Calculations on rock-salt HfN [Fm-3m] with PBEsol+SOC yield a unit cell volume of 91.09 Å³ and a number of atoms in the cell of 8.
Calculations on Ba₂PtIrN₂ [#47] with r²SCAN yield a unit cell volume (6 atoms) of 125.0 Å³.
With PBE, we obtain for HfWC₂ [#166] a unit cell volume (hexagonal axes, 12 atoms) of 136.2 Å³.
Calculations on 3R-molybdenum diselenide with PET-MAD-S 1.6+D3(BJ) (machine-learned potential) yield a unit cell volume (hexagonal axes) of 185.1 Å³ and a number of formula units Z of 3.
With PET-OMat-S (machine-learned potential), we obtain for Sr₃Ga₂As₄ [#12] a unit cell volume (Z = 2) of 499.3 Å³.
Calculations on GeC [R-3m] with LDA yield a unit cell volume (hexagonal axes) of 183.1 Å³, a number of atoms in the cell of 12 and a volume per atom of 15.26 Å³.
Calculations on LiFe₆Si₂Ge₂ [#160] with PET-OMat-S (machine-learned potential) yield a unit cell volume (hexagonal axes) of 406.7 Å³ and a number of formula units Z of 3.
With PBEsol+D3, we obtain for In₃GaAs₂Sb₂ [#115] a unit cell volume (8 atoms) of 238.9 Å³.
Calculations on Pd₃Pt₂NiSi₃ [#6] with vdW-DF-C09 yield a unit cell volume (Z = 1) of 123.5 Å³.
Calculations on Tb₈Rh₅C₁₂ [#12] with r²SCAN yield a unit cell volume of 736.0 Å³ and a number of atoms in the cell of 50.
Calculations on Y₇B₃ [#11] with r²SCAN yield a unit cell volume (Z = 4) of 978.8 Å³ and a volume per atom of 24.47 Å³.
With PBE, we obtain for B20 ruthenium monosilicide a unit cell volume (Z = 4) of 106.5 Å³.